| compound | space group | system | functional | result |
|---|---|---|---|---|
| Ge6W8Mo3As6Te5Se2S15 | P3 | temperature: 300 | r2SCAN+rVV10 | average LTC at room temperature excluding isotope scattering, from r2SCAN Boltzmann transport calculations 39.00 W/(m K); 4ph scattering rate Γ_4ph normalised by the total rate for heat-carrying modes at room temperature (BTE with r2SCAN force constants) 7.3 %; thermal-conductivity-weighted median phonon mean free path at room temperature from r2SCAN BTE calculations 215.4 nm |
| YBi(BO3)2 | #148 | electron carriers | r2SCAN + spin-orbit coupling | thermopower at 900 K for a doping level of 1e+18 cm⁻³ -785 μV/K; thermopower at 900 K for a doping level of 1e+19 cm⁻³ -587 μV/K; thermopower at 900 K for a doping level of 1e+20 cm⁻³ -389 μV/K; thermopower at 900 K for a doping level of 1e+21 cm⁻³ -191 μV/K |